Computed values

1. orthorhombic RbAuO2 (space group Cmcm): DFT-r2SCAN zz component of the Rb electric-field-gradient tensor in its principal axis system -1.25 ×10²¹ V/m², EFG asymmetry parameter η at the Rb site 0.89, Rb quadrupolar coupling constant C_Q (absolute value) 4.03 MHz, position of the highest-frequency peak in the rubidium NQR spectrum 2.27 MHz, zz component of the O electric-field-gradient tensor in its principal axis system -14.3 ×10²¹ V/m², EFG asymmetry parameter η at the O site 0.35
2. monoclinic Hf2ZrNi4As4 (space group Pm): DFT-r2SCAN zz component of the Zr electric-field-gradient tensor in its principal axis system -3.55 ×10²¹ V/m², EFG asymmetry parameter η at the Zr site 0.20, Zr quadrupolar coupling constant C_Q (absolute value) 15.1 MHz, position of the highest-frequency peak in the zirconium NQR spectrum 4.49 MHz
3. tetragonal La4PdGe2 (space group I-42d): DFT-r2SCAN zz component of the La electric-field-gradient tensor in its principal axis system -7.46 ×10²¹ V/m², EFG asymmetry parameter η at the La site 0.36, La quadrupolar coupling constant C_Q (absolute value) 37.2 MHz, position of the highest-frequency peak in the lanthanum NQR spectrum 7.86 MHz, zz component of the Pd electric-field-gradient tensor in its principal axis system -19.7 ×10²¹ V/m², EFG asymmetry parameter η at the Pd site 0.00
4. hexagonal KFeSiO4 (space group P63): r²SCAN+U zz component of the Si electric-field-gradient tensor in its principal axis system 0.42 ×10²¹ V/m², EFG asymmetry parameter η at the Si site 0.00
5. Pd12Sn3As (space group P4/mmm): DFT-r2SCAN zz component of the As electric-field-gradient tensor in its principal axis system 1.16 ×10²¹ V/m², EFG asymmetry parameter η at the As site 0.00, As quadrupolar coupling constant C_Q (absolute value) 8.74 MHz, position of the highest-frequency peak in the arsenic NQR spectrum 4.37 MHz
6. monoclinic Cu2MgF8 (space group P21/c): DFT-r2SCAN zz component of the Cu electric-field-gradient tensor in its principal axis system -26.1 ×10²¹ V/m², EFG asymmetry parameter η at the Cu site 0.04, Cu quadrupolar coupling constant C_Q (absolute value) 139 MHz, position of the highest-frequency peak in the copper NQR spectrum 69.4 MHz, zz component of the Mg electric-field-gradient tensor in its principal axis system -0.63 ×10²¹ V/m², EFG asymmetry parameter η at the Mg site 0.05
7. orthorhombic Ti5Rh6Sn (space group Immm): DFT-r2SCAN zz component of the Sn electric-field-gradient tensor in its principal axis system 3.94 ×10²¹ V/m², EFG asymmetry parameter η at the Sn site 0.77
8. La3Ni2Rh2As4 (space group P-3m1): DFT-r2SCAN zz component of the Ni electric-field-gradient tensor in its principal axis system 5.37 ×10²¹ V/m², EFG asymmetry parameter η at the Ni site 0.00, Ni quadrupolar coupling constant C_Q (absolute value) 21.0 MHz, position of the highest-frequency peak in the nickel NQR spectrum 10.5 MHz